DFT results

1. monoclinic ZrTi₂Pt₃GeSi₂ [Cm, #8]: PET-OMat-S (machine-learned potential) volume of the conventional unit cell (18 atoms) 324.3 Å³
2. tetragonal SrRu₂Sb₂ [I4/mmm, #139]: PBEsol cell volume (10 atoms) 220.9 Å³
3. LiMgPdSn-type RuFeCoSi: WC unit cell volume 187.9 Å³, number of formula units Z 4, volume per atom 11.74 Å³
4. Ag2TaNbO6 [R-3]: PBE cell volume (hexagonal axes) 372.9 Å³, number of formula units Z 3, volume per atom 12.43 Å³
5. PbF3 [Fm-3m]: LDA volume of the unit cell (32 atoms) 693.0 Å³
6. triclinic Na₁₂Nb₄O₁₅(O₂) [P1, #1]: HSE06 unit cell volume 401.9 Å³, number of formula units Z 1
7. monoclinic ScSb₃Se₄TeS [Pm, #6]: HSE06+D3 volume of the unit cell 275.7 Å³, number of formula units Z 1
8. tetragonal CaTiTaIr₂ [I4̄m2, #119]: r²SCAN cell volume (Z = 2) 200.0 Å³
9. Fr2Li3I2Br3 [C2/m]: PBEsol unit cell volume 675.9 Å³, number of formula units Z 2
10. monoclinic CsSbO₂ [C2/c, #15]: r²SCAN conventional cell volume (16 atoms) 385.1 Å³
11. cubic TaOsSb [F4̄3m, #216]: rev-vdW-DF2 unit cell volume (Z = 4) 238.6 Å³
12. BiAsO4 [I41/a]: r²SCAN cell volume V (24 atoms) 304.3 Å³
13. orthorhombic MgHgSi₂As₄ [Ama2, #40]: PBEsol volume of the unit cell (32 atoms) 764.7 Å³, volume per atom 23.90 Å³
14. YbZnPb [P63mc]: r²SCAN unit-cell volume (Z = 2) 144.4 Å³
15. Tm5Ru2O12 [C2/m]: r²SCAN unit-cell volume 474.6 Å³, number of formula units Z 2
16. orthorhombic CrRhSn₂ [Amm2, #38]: r²SCAN volume of the conventional unit cell (24 atoms) 485.3 Å³
17. fluorite-type PtSn₂: r²SCAN conventional cell volume (Z = 4) 272.2 Å³, volume per atom 22.68 Å³
18. tetragonal Ba₃Ru₂O₇ [I4/mmm, #139]: r²SCAN conventional cell volume (24 atoms) 345.1 Å³
19. orthorhombic Ho₂Mg₃Ni₂ [Cmmm, #65]: r²SCAN cell volume V 294.7 Å³, number of atoms in the cell 14
20. B2 TiCo [Pm3̄m, #221]: HSE06 (remark: doubtful) conventional cell volume (Z = 1) 27.35 Å³
21. BeZr2SiTe2 [P-4m2]: r²SCAN unit-cell volume 137.0 Å³, number of formula units Z 1
22. rhombohedral BaSrBiSbO₆ [R3, #146]: SCAN unit cell volume (hexagonal axes, 30 atoms) 457.1 Å³
23. monoclinic HfZrMoO₆ [Cm, #8]: PBEsol cell volume 198.2 Å³, number of formula units Z 2, volume per atom 11.01 Å³
24. monoclinic ZnBe₃ReN₅ [P2₁, #4]: r2SCAN+rVV10 unit cell volume 193.6 Å³, number of formula units Z 2, volume per atom 9.680 Å³
25. Zr4AlN5 [R-3m]: MACE-MPA-0 (machine-learned potential) unit cell volume (hexagonal axes, 30 atoms) 348.7 Å³
26. orthorhombic MnB [Cmcm, #63]: PBEsol cell volume V 64.40 Å³, number of atoms in the cell 8
27. trigonal Sn₂Pb₃Si₃ [P3m1, #156]: r²SCAN conventional cell volume 230.1 Å³, number of atoms in the cell 8
28. rhombohedral CdZn₃Se₃Te [R3m, #160]: PBEsol cell volume V (hexagonal axes) 603.4 Å³, number of atoms in the cell 24
29. monoclinic NaHO [P21/m]: r²SCAN unit cell volume (Z = 2) 62.81 Å³
30. orthorhombic InOF [Pmn2₁, #31]: HSE06 cell volume V 82.32 Å³, number of atoms in the cell 6, volume per atom 13.72 Å³
31. Rb2KVF6 [C2/m]: r2SCAN+U cell volume 348.2 Å³, number of atoms in the cell 20, volume per atom 17.41 Å³
32. Cs2NaInBr4 [P2/m]: SevenNet-l3i5 (machine-learned potential) unit cell volume 331.8 Å³, number of atoms in the cell 8